## BaPt3Cu2 in P6/mmm
LDA results
minimum optical phonon frequency ω_min at the Γ point (imaginary modes negative): 71.79 cm-1

## SmSI-type HfNCl, holes in the valence band
HSE06+SOC results
Seebeck coefficient at 600 K and a carrier concentration of 1e+18 cm⁻³: 593 μV/K
Seebeck coefficient at 600 K and a carrier concentration of 1e+19 cm⁻³: 396 μV/K
Seebeck coefficient at 600 K and a carrier concentration of 1e+20 cm⁻³: 207 μV/K
Seebeck coefficient at 600 K and a carrier concentration of 1e+21 cm⁻³: 73 μV/K